r2SCAN gives tetrataenite (FeNi) a volume of the conventional unit cell of 22.50 Å³, a number of formula units Z of 1 and a volume per atom of 11.25 Å³. r2SCAN predicts that LaHf2F11 [Ibam] has a volume of the conventional unit cell (Z = 4) of 872.5 Å³ and a volume per atom of 15.58 Å³. PBEsol gives Ru2CuAl [Pmn2_1] a volume of the conventional unit cell of 104.5 Å³, a number of formula units Z of 2 and a volume per atom of 13.06 Å³. PBEsol gives IrCu [P-6m2] a volume of the conventional unit cell (2 atoms) of 26.12 Å³ and a volume per atom of 13.06 Å³. r2SCAN predicts that Ca2Y3As3 [I4/mmm] has a volume of the conventional unit cell (16 atoms) of 479.7 Å³ and a volume per atom of 29.98 Å³. r2SCAN gives cooperite (platinous sulfide) a volume of the conventional unit cell (4 atoms) of 74.68 Å³. PBEsol predicts that ScCu2 [I4/mmm] has a volume of the conventional unit cell (Z = 2) of 87.49 Å³ and a volume per atom of 14.58 Å³. PBEsol predicts that Au4Sn [I4/m] has a volume of the conventional unit cell of 180.9 Å³ and a number of formula units Z of 2. PBEsol predicts that Ba4Cu2S5O [C2/m] has a volume of the conventional unit cell of 578.6 Å³, a number of formula units Z of 2 and a volume per atom of 24.11 Å³. PBEsol gives KZr4N5 [R-3m] a volume of the conventional unit cell (hexagonal axes, 30 atoms) of 391.5 Å³. PBEsol predicts that MgZnPbMnO6 [R3] has a volume of the conventional unit cell (hexagonal axes) of 325.3 Å³, a number of formula units Z of 3 and a volume per atom of 10.84 Å³. PET-OMat-S (machine-learned potential) gives rutile-type iridium(IV) oxide a volume of the conventional unit cell (Z = 2) of 65.82 Å³.